First-principles data

Compound; Symmetry; Method; Shear modulus [GPa]; Young's modulus [GPa]
tetragonal Mg2Gd2CaSi3O12; I41/acd, tetragonal; r2SCAN meta-GGA; 90; 227
Li3AlF6; Pna21; r2SCAN meta-GGA; 39; 97